Computed values

compound; symmetry; functional; remark; result
LiAgTiO₃; C2/m, #12; DFT-HSE06; -; cell volume (72 atoms) 795.6 Å³
LuScAl₂O₆; Pmc2₁, #26; DFT-r2SCAN; -; cell volume (20 atoms) 192.2 Å³
MgZnO2; P-4m2; AM05; -; "cell volume 47.99 Å³; number of formula units Z 1"
CuAu-ordered Ga₀.₅Al₀.₅As; P-4m2, #115; PBEsol+D3(BJ); -; "cell volume 88.72 Å³; number of atoms in the cell 4"
hcp Ru; -; DFT-PBEsol; -; cell volume (2 atoms) 26.63 Å³
Ba₄CoCuAg₂N₂; I4/mmm, #139; BEEF-vdW; -; cell volume (20 atoms) 506.2 Å³
Ta₂VC₃; P4/mmm, #123; DFT-r2SCAN; -; cell volume (Z = 2) 126.3 Å³
Sc₂InN₃; Immm, #71; DFT-r2SCAN; -; "cell volume (Z = 2) 142.6 Å³; volume per atom 11.88 Å³"
La6SbS5; C2/m; r2SCAN+rVV10; -; cell volume (Z = 2) 643.2 Å³
Cs₃K₃Br₂ClI₃; Cm, #8; DFT-PBEsol; -; "cell volume 1047 Å³; number of atoms in the cell 24"
BaMnO₂; I-42d, #122; r2SCAN+rVV10; -; "cell volume 258.4 Å³; number of formula units Z 4"
Ta₄WPd₃Se; P4/nmm, #129; DFT-r2SCAN; -; "cell volume 309.6 Å³; number of formula units Z 2"
BaRhZn₂; R3m, #160; DFT-PBEsol; -; "cell volume (hexagonal axes) 273.9 Å³; number of atoms in the cell 12"
V₂MoN₃; P6₃/mmc, #194; DFT-PBE; -; "cell volume 109.0 Å³; number of formula units Z 2; volume per atom 9.080 Å³"
Be5Zn; F-43m; OFR2; -; "cell volume (24 atoms) 215.8 Å³; volume per atom 8.992 Å³"
MgIrAs₂Se₆; P2₁, #4; r2SCAN+rVV10; -; "cell volume 1862 Å³; number of formula units Z 8"
Kr; Im-3m, #229; rVV10; doubtful: two programs disagree under rVV10; "cell volume 85.31 Å³; number of atoms in the cell 2; volume per atom 42.66 Å³"
Ag₄InGa₅; Cm, #8; DFT-PBEsol; -; "cell volume 378.5 Å³; number of formula units Z 2; volume per atom 18.93 Å³"
Mg₂SeS; R3m, #160; DFT-r2SCAN; -; "cell volume (hexagonal axes) 293.3 Å³; number of formula units Z 3"
MoCo₈; I4/mmm, #139; EAM (force field); -; "cell volume 209.9 Å³; number of formula units Z 2; volume per atom 11.66 Å³"
CuPt-ordered Ga2PAs; R3m; WC; -; "cell volume (hexagonal axes) 261.3 Å³; number of formula units Z 3; volume per atom 21.77 Å³"
rock-salt CaO; Fm-3m; MACE-MPA-0 (machine-learned potential); -; "cell volume 112.8 Å³; number of formula units Z 4"
coloradoite (HgTe); -; PBE+D3(BJ); -; cell volume (Z = 4) 280.1 Å³
HfTeHI; R3m, #160; rVV10; -; "cell volume (hexagonal axes) 279.2 Å³; number of atoms in the cell 12"